tetragonal O3 Se1 Th2 (P4/nmm, No. 129) was studied in r2SCAN+rVV10, where its net moment per formula unit equals 0.00 μB. Within PBE+U, Ni$_{2}$SiO$_{4}$ spinel (remark: doubtful; other calculations of this phase find no net moment) is found to have a net moment per formula unit of 4.00 μB. Within PBE+D3(BJ), VZr2S2Se4 (C2/m) (remark: another spin order may be lower) is found to have a total spin moment per formula unit of 1.17 μB. Within r²SCAN, rhombohedral Cu1 F6 Pt1 (R$\bar{3}$, No. 148) (remark: another spin order may be lower) is found to have a total spin moment of 1.00 μB/formula unit. tetragonal Bi2 O2 Te1 (I4/mmm, No. 139) was studied in r2SCANh, where its magnetic moment equals 0.00 μB per formula unit. monoclinic Pb2 Sn1 Sr3 Te6 (C2/m, No. 12) was studied in r²SCAN, where its net moment equals 0.00 μB/formula unit. tetragonal Pd2 Ti1 Zn3 (P4mm, No. 99) was studied in HSE06 (remark: other calculations of this phase find no net moment), where its magnetic moment equals 0.77 μB/formula unit. rock-salt CrN (Fm$\bar{3}$m, No. 225) was studied in LDA (remark: not the ground state), where its total magnetic moment equals 1.44 μB/formula unit. trigonal Cd2 Pd3 Zr1 (P$\bar{3}$m1, No. 164) was studied in r²SCAN, where its net magnetic moment equals 0.00 μB per formula unit. Within r²SCAN, tetragonal In1 O6 Sn1 Ta1 (P4$_{2}$nm, No. 102) is found to have a total magnetic moment of 0.00 μB per formula unit. V2NiRh (P4/mmm) was studied in r²SCAN, where its total magnetic moment equals 0.00 μB/formula unit. Within GGA-PBEsol, rhombohedral N8 Sc5 Ti3 (R$\bar{3}$m, No. 166) is found to have a net magnetic moment of 0.00 μB/formula unit.